First-principles data

r2SCAN predicts that barium zirconium selenide (BaZrSe$_{3}$) [I4/mcm] has a unit cell volume (20 atoms) of 569.4 Å³ and a volume per atom of 28.47 Å³.
MACE-MPA-0 (machine-learned potential) gives TaZrC$_{2}$ [R-3m] a unit-cell volume (hexagonal axes, 12 atoms) of 144.2 Å³.
r2SCAN predicts that MAX-phase GaMo$_{2}$C has a volume of the unit cell of 106.2 Å³ and a number of formula units Z of 2.
r2SCAN gives K2CdP2O7 [C2/c] a conventional cell volume (48 atoms) of 665.3 Å³.